Calculated properties

With DFT-PBEsol, we obtain for RbKPdC2 (space group P3m1) a unit cell volume (5 atoms) of 122.8 Å³ and a volume per atom of 24.56 Å³.
With DFT (r2SCAN), we obtain for tetragonal TiVCu (space group #129) a volume of the unit cell of 83.94 Å³ and a number of formula units Z of 2.
Calculations on tetragonal Ca$_2$FeAlAsO$_3$ (space group #129) with DFT (r2SCAN) yield a unit-cell volume (16 atoms) of 213.8 Å³.
With r2SCAN+D4, we obtain for tetragonal ZnCdO$_2$ (space group #123) a conventional cell volume of 46.34 Å³ and a number of formula units Z of 1.
With DFT-PBE, we obtain for monoclinic Ni$_2$RhTe$_2$ (space group #11) a unit-cell volume (10 atoms) of 185.0 Å³ and a volume per atom of 18.50 Å³.
With DFT-PBEsol, we obtain for tetragonal Mn$_5$Pt$_3$ (space group #123) (remark: doubtful) a unit cell volume (8 atoms) of 107.9 Å³.
Calculations on rhombohedral ZnSiBi$_2$ (space group #160) with MACE-MPA-0 (machine-learned potential) yield a cell volume (hexagonal axes) of 374.6 Å³ and a number of atoms in the cell of 12.
With LAK, we obtain for orthorhombic PbSi$_3$CGe$_3$ (space group #25) a conventional cell volume (8 atoms) of 170.1 Å³ and a volume per atom of 21.27 Å³.
Calculations on half-Heusler LiMgN with DFT (r2SCAN) yield a volume of the conventional unit cell of 121.9 Å³, a number of formula units Z of 4 and a volume per atom of 10.16 Å³.
With r2SCAN+D3(BJ), we obtain for NbV3S8 (space group Imm2) a unit cell volume (Z = 2) of 428.7 Å³.
Calculations on monoclinic Lu$_3$BiSb$_2$O$_6$ (space group #12) with DFT (r2SCAN) yield a unit cell volume (24 atoms) of 408.5 Å³.
Calculations on tetragonal Ga$_3$AsSb$_2$ (space group #119) with DFT (r2SCAN) yield a volume of the conventional unit cell of 321.4 Å³ and a number of atoms in the cell of 12.
Calculations on CdNb2O6 (space group C2/m) with DFT-PBEsol yield a volume of the unit cell (Z = 2) of 238.7 Å³.
Calculations on tetragonal ZrCu$_3$S$_4$ (space group #121) with DFT (r2SCAN) yield a cell volume (Z = 2) of 310.4 Å³.
With DFT-PBEsol, we obtain for rhombohedral AgCrS$_2$ (space group #160) a volume of the unit cell (hexagonal axes, 12 atoms) of 209.0 Å³ and a volume per atom of 17.42 Å³.
Calculations on trigonal SrZn$_2$N$_2$ (space group #164) with DFT-PBEsol yield a unit cell volume of 65.78 Å³, a number of formula units Z of 1 and a volume per atom of 13.16 Å³.